Calculations on PbLiCsCl4 in #11 with r2SCAN+rVV10 yield a centre of gravity of the occupied Cl 3p states with respect to the top of the valence band of -1.47 eV.